Q: What does r2SCAN give for monoclinic Ba₂Cu₃VS₆ [#15]?
A: The heat capacity at 50 K and constant volume is 108 J/(mol K), the heat capacity at 100 K and constant volume is 184 J/(mol K), the heat capacity at 200 K and constant volume is 251 J/(mol K), the heat capacity at 298 K and constant volume is 274 J/(mol K), the heat capacity at 600 K and constant volume is 293 J/(mol K) and the heat capacity at 1000 K and constant volume is 296 J/(mol K).

Task: estimate the r2SCAN result for rhombohedral Ba₃Mg₈Zn [#160].
Answer: energy above the convex hull 128 meV atom⁻¹, atomisation energy per atom 1.75 eV per atom, density of states at the Fermi level 0.76 per eV per atom, unrenormalised electronic heat capacity coefficient 21.4 mJ/(mol K²) and ρ_calc 2.97 g cm⁻³

Task: estimate the r2SCAN result for orthorhombic AgRhGeS₄ [#74].
Answer: entropy of lattice vibrations at 50 K 16.8 J/(mol K), entropy of lattice vibrations at 100 K 54.6 J/(mol K), entropy of lattice vibrations at 200 K 130.9 J/(mol K), entropy of lattice vibrations at 298 K 189.7 J/(mol K), entropy of lattice vibrations at 600 K 303.8 J/(mol K) and entropy of lattice vibrations at 1000 K 391.3 J/(mol K)

Task: estimate the r²SCAN+rVV10 result for tetragonal RaPa₂S₅ [#140].
Answer: energy above the convex hull 0.0 meV atom⁻¹, atomisation energy per atom 5.94 eV per atom, density of states at the Fermi level 0.21 per eV per atom, unrenormalised electronic heat capacity coefficient 3.92 mJ/(mol K²), ρ_calc 7.10 g cm⁻³ and ΔE_f with SOC -2.104 eV per atom

Task: estimate the r2SCAN result for ScHfGe [P4/nmm].
Answer: energy above the convex hull 79 meV atom⁻¹, atomisation energy per atom 5.45 eV per atom, density of states at the Fermi level 0.55 per eV per atom, unrenormalised electronic heat capacity coefficient 3.87 mJ/(mol K²), ρ_calc 8.01 g cm⁻³ and ΔE_f with SOC -0.697 eV per atom

Q: What does r2SCAN give for rhombohedral Sc₂Cu₇ [#166]?
A: The energy above the convex hull is 45 meV atom⁻¹, the atomisation energy per atom is 4.10 eV per atom, the density of states at the Fermi level is 0.68 per eV per atom, the unrenormalised electronic heat capacity coefficient is 14.40 mJ/(mol K²) and the ρ_calc is 7.05 g cm⁻³.

Q: What does r2SCAN give for orthorhombic Nb₅V₅Ge₆ [#38]?
A: The energy above the convex hull is 26 meV atom⁻¹, the atomisation energy per atom is 5.41 eV per atom, the density of states at the Fermi level is 0.54 per eV per atom, the unrenormalised electronic heat capacity coefficient is 20.5 mJ/(mol K²) and the ρ_calc is 7.85 g cm⁻³.

Task: estimate the PBEsol+DMFT result for HfCrN [P4/nmm].
Answer: linear specific heat coefficient γ 5.127 mJ/(mol K²)

Q: What does PBEsol+DMFT give for rhombohedral NiH₃ [#167]?
A: The linear specific heat coefficient γ is 1.588 mJ/(mol K²).

Task: estimate the r2SCAN result for triclinic ZnGaON [#1].
Answer: energy above the convex hull 91 meV atom⁻¹, atomisation energy per atom 4.05 eV per atom, density of states at the Fermi level 0.02 per eV per atom, unrenormalised electronic heat capacity coefficient 0.20 mJ/(mol K²) and ρ_calc 5.85 g cm⁻³

Task: estimate the r2SCAN result for tetragonal MgZrSn [#129].
Answer: energy above the convex hull 77 meV atom⁻¹, atomisation energy per atom 3.92 eV per atom, density of states at the Fermi level 0.42 per eV per atom, unrenormalised electronic heat capacity coefficient 2.94 mJ/(mol K²), ρ_calc 5.84 g cm⁻³ and ΔE_f with SOC -0.367 eV per atom

Task: estimate the PBEsol+DMFT result for hexagonal Ni₃In₂Sb [#191].
Answer: linear specific heat coefficient γ 10.104 mJ/(mol K²)